First-principles data

## LaAs2O4I (space group P4/mmm)
PBEsol results
unit-cell volume: 128.5 Å³
number of formula units Z: 1

## Sc4CoCu2Al (space group R-3m)
r2SCAN results
volume of the conventional unit cell (hexagonal axes, 24 atoms): 413.8 Å³
volume per atom: 17.24 Å³

## Eu2Ti2O7 (space group C2/m)
r2SCAN results
volume of the conventional unit cell (Z = 2): 338.8 Å³

## Zn3Hg3S4Se2 (space group P3m1)
r2SCAN results
unit cell volume: 285.4 Å³
number of formula units Z: 1